Computed values

intermetallic TaNbAu$_2$ (P4/mmm) was studied in LDA, where its conventional cell volume equals 66.89 Å³, its number of formula units Z equals 1 and its volume per atom equals 16.72 Å³.
Au$_2$Na$_2$PRb$_2$Sb (Pm) was studied in PBEsol, where its unit cell volume (8 atoms) equals 226.0 Å³.
CuCs₂AsBr₆ (P4/mmm) was studied in PET-OMAD-S (machine-learned potential), where its cell volume V equals 297.3 Å³ and its number of formula units Z equals 1.
Within r2SCAN, Sr2GeO4 (Fddd) is found to have a unit cell volume of 902.8 Å³ and a number of formula units Z of 8.
Within PET-OMat-S (machine-learned potential), Sr$_3$PbO$_4$ (strontium lead oxide) (Amm2) is found to have a unit cell volume of 286.8 Å³, a number of formula units Z of 2 and a volume per atom of 17.92 Å³.
BaMgTe$_3$ (barium magnesium telluride) (P2$_1$/c) was studied in r2SCAN, where its cell volume (Z = 4) equals 765.4 Å³.
BaSrZrO4 (I4mm) was studied in r2SCAN, where its conventional cell volume (Z = 2) equals 226.9 Å³.
SSeSn$_3$Te (Cm) was studied in optB88-vdW, where its unit cell volume (12 atoms) equals 365.4 Å³.
TaNbAs2 (R-3m) was studied in PET-OMAD-S (machine-learned potential), where its volume of the unit cell (hexagonal axes) equals 213.8 Å³ and its number of formula units Z equals 3.
Within r2SCAN, CeK$_2$O$_{12}$Te$_3$ (R$\bar{3}$m) is found to have a unit-cell volume (hexagonal axes, 54 atoms) of 875.3 Å³.
Na$_2$Cr$_3$TaO$_8$ (sodium chromium tantalum oxide) (R$\bar{3}$m) was studied in PBE+U, where its volume of the conventional unit cell (hexagonal axes) equals 510.7 Å³ and its number of atoms in the cell equals 42.
Within r2SCAN, Sr3GeO5 (P-43m) is found to have a cell volume (Z = 1) of 149.1 Å³.
Sr$_2$HfSnO$_6$ (strontium hafnium tin oxide) (P2$_1$/m) was studied in r2SCAN, where its cell volume equals 269.2 Å³ and its number of atoms in the cell equals 20.
BiITe (P$\bar{3}$m1) was studied in r2SCAN+rVV10, where its unit-cell volume equals 230.5 Å³ and its number of formula units Z equals 2.
SrHg$_4$Ge$_3$ (strontium mercury germanide) (P4/mmm) was studied in r2SCAN+D3(BJ), where its cell volume V equals 191.3 Å³, its number of atoms in the cell equals 8 and its volume per atom equals 23.92 Å³.
Within PBEsol, Ca3Y2LuRh6 (Cmmm) is found to have a unit cell volume of 457.4 Å³ and a number of formula units Z of 2.
Within LDA, Al4AsSb3 (P-4m2) is found to have a conventional cell volume (8 atoms) of 216.5 Å³.
Sr2TeS (P4/mmm) was studied in r2SCAN+rVV10, where its conventional cell volume (4 atoms) equals 129.7 Å³.
Ba4Ni2Ir3In (P2/m) was studied in r2SCAN, where its volume of the conventional unit cell equals 331.7 Å³ and its number of formula units Z equals 1.
Br$_2$STh$_2$ (R$\bar{3}$m) was studied in r2SCAN+rVV10, where its cell volume (hexagonal axes, 15 atoms) equals 426.8 Å³.
Within LDA, Br$_2$ClIn$_2$Rb (I4/mmm) is found to have a unit cell volume (12 atoms) of 387.5 Å³.
WS$_2$ (tungsten sulfide) (Fd$\bar{3}$m) was studied in SevenNet-0 (machine-learned potential), where its cell volume (Z = 16) equals 839.3 Å³.
CaMg2 (P63/mmc) was studied in PET-MAD-S 1.6 (machine-learned potential), where its conventional cell volume equals 344.8 Å³ and its number of formula units Z equals 4.
Within HSE06, intermetallic WCuAl (Fmmm) is found to have a unit-cell volume (Z = 8) of 343.4 Å³.